DFT results

KYSe2 (space group R-3m) | r²SCAN+rVV10 | K 3p PDOS per atom integrated over occupied states 6.0 | mean energy of the filled potassium 3p states measured from the valence band edge -13.13 eV | Y 4d PDOS per atom integrated over occupied states 1.7 | Se 4p PDOS per atom integrated over occupied states 4.9 | mean energy of the filled selenium 4p states measured from the valence band edge -1.55 eV
LaWB4 (space group Pbam) | PBEsol | calculated minimum direct energy gap 0.30 eV
Rb<sub>2</sub>Zn<sub>5</sub>P<sub>4</sub> (space group Cmcm, #63) | r²SCAN shifted to the HSE06 gap | calculated excess of the optical onset over the energy gap 0.74 eV | optical absorption edge at 10 μm⁻¹ (direct transitions only) 2.61 eV | absorption coefficient at 589 nm from direct transitions 0.036 per μm | maximum theoretical PV efficiency for a 0.5-micrometer-thick absorber (direct absorption only) 11.1 %
Nd3GaO6 (space group Cmc21) | r²SCAN | frequency of the most intense Raman mode 533 1/cm | strongest Raman peak area as % of total spectral area 11 | Raman scattering efficiency S of the strongest mode 43 ×10⁻⁹ per cm per sr | spectrally integrated Raman efficiency (all bands) 380 ×10⁻⁹ per cm per sr | ⟨ε<sub>∞</sub>⟩ 4.00
Au<sub>2</sub>GeS<sub>3</sub> (space group Cmc2<sub>1</sub>, #36) | r²SCAN+rVV10 | avg. Bader charge (Au) 0.17 e | avg. Bader charge (Ge) 1.40 e | avg. Bader charge (S) -0.58 e
La<sub>2</sub>Ir<sub>2</sub>Si<sub>2</sub>C (space group C2/m, #12) | r²SCAN | shear modulus 59.8 GPa | Young's modulus (Y) 152 GPa | lateral contraction ratio ν 0.27 | density ρ 9.05 g/cm³ | bulk modulus B 102 GPa | elastic anisotropy index Aᵁ 1.7
C<sub>19</sub>H<sub>14</sub>N<sub>2</sub> (space group P-1, #2) | r²SCAN+rVV10 | elastic constant C<sub>11</sub> 26.0 GPa | elastic constant C<sub>12</sub> 9.9 GPa | elastic constant C<sub>13</sub> 10.9 GPa | elastic constant C<sub>22</sub> 15.7 GPa | elastic constant C<sub>23</sub> 9.8 GPa | elastic constant C<sub>33</sub> 18.5 GPa
In<sub>3</sub>AsSe<sub>6</sub> (space group P-1, #2), substitutional Sn on the As site (SnAs), at the defect's most favorable μ limit | r²SCAN+rVV10 with HSE06 band edges | formation energy (E<sub>F</sub> = E<sub>g</sub>/2) 0.45 eV
CaV<sub>2</sub>Ir<sub>2</sub> (space group I4/mmm, #139) | r²SCAN | spectral position of the reflectivity minimum 440 nm | reflectance R(λ<sub>dip</sub>) 38 %
ThTi2O6 (space group C2/c) | r²SCAN | Th-site V<sub>zz</sub> -20.2 ×10²¹ V/m² | asymmetry parameter of the electric field gradient at Th 0.54 | size of the Th NMR quadrupolar coupling C<sub>Q</sub> 1520 MHz | frequency of the uppermost Th NQR line 434 MHz | Ti-site V<sub>zz</sub> -2.83 ×10²¹ V/m² | asymmetry parameter of the electric field gradient at Ti 0.79
LaGeSbO<sub>6</sub> (space group P312, #149), 600 K | r²SCAN | ω at 50% κ<sub>ph</sub> accumulation 74 1/cm | ω at 90% κ<sub>ph</sub> accumulation 290 1/cm
Sc<sub>2</sub>SbTe (space group R3m, #160) | r²SCAN+rVV10 | calculated band gap 0.00 eV
WMo (space group P4/nmm, #129) | r²SCAN | average volume per atom 15.8 Å^3/atom
tetragonal tungsten bronze Ba<sub>3</sub>Ta<sub>5</sub>O<sub>15</sub> | r²SCAN | elastic constant C<sub>11</sub> 333 GPa | elastic constant C<sub>12</sub> 116 GPa | elastic constant C<sub>13</sub> 84.6 GPa | elastic constant C<sub>33</sub> 468 GPa | elastic constant C<sub>44</sub> 81.1 GPa | elastic constant C<sub>66</sub> 118 GPa
Rb<sub>2</sub>MnPo<sub>2</sub>S<sub>6</sub> (space group P6<sub>3</sub>/mcm, #193) | r²SCAN+rVV10 | energy above hull (E<sub>hull</sub>) 1 meV/atom | crystal binding energy relative to isolated atoms 3.30 eV/atom | density ρ 4.48 g/cm³ | formation energy per atom including spin-orbit coupling -0.637 eV/atom
AlInPSb (space group Pm, #6), lattice parameters set to AlGaPSb values | r²SCAN+rVV10 | calculated minimum direct band gap 0.517 eV
BiMnSe<sub>2</sub> (space group R-3m, #166) | r²SCAN+rVV10 | normalized volume derivative of the magnetic moment, (V/M)(dM/dV) 0.52 | bulk modulus B 57.6 GPa
BaSrAs<sub>6</sub> (space group Cm, #8) | r²SCAN+rVV10 (remark: metallic, and in good metals electrons carry most of the heat) | Pugh's ductility index (B/G) 1.68 | longitudinal sound velocity 3.83 km/s | transverse speed of sound 2.20 km/s | v<sub>m</sub> 2.45 km/s | Debye temperature θ<sub>D</sub> 245 K | minimum lattice thermal conductivity 0.52 W/(m K)
Y<sub>4</sub>Ir<sub>3</sub> (space group R-3m, #166) | r²SCAN | N_4d(E<sub>F</sub>) of Y in states/(eV·Y atom) 0.47 | N_5d(E<sub>F</sub>) of Ir in states/(eV·Ir atom) 0.13
Li<sub>2</sub>Nb<sub>4</sub>O<sub>11</sub> (space group C2/c, #15) | r²SCAN (remark: has imaginary modes; without LO-TO splitting) | highest-frequency Γ mode without LO–TO splitting 863 1/cm
monolayer GeSe on Pt(100) | r²SCAN+rVV10 with HSE06 band edges (remark: the sheet didn't stay whole; this method failed a lab check: a barrier's change between two contacts, against spectra) | electron barrier height 0.822 eV | hole barrier height 1.05 eV
GdMnCoCu<sub>3</sub> (space group Amm2, #38) | r²SCAN | net magnetic moment μ 0.47 μ_B/atom
BaAuGa (space group P213) | r²SCAN | real part of the relative permittivity at 633 nm -0.81 | dielectric loss factor ε″ at 633 nm wavelength 15
Ni2Co3O8 (space group C2/m) | r²SCAN | formation energy per atom -1.16 eV/atom